First-principles data

1. CdHgPd4Y (010) surface [Cmmm, no. 65], slab: large: RPBE (remark: relaxed again to a volume 13% larger than its try's) energy of oxygen adsorption with the revised Perdew–Burke–Ernzerhof (RPBE) functional 1.98 eV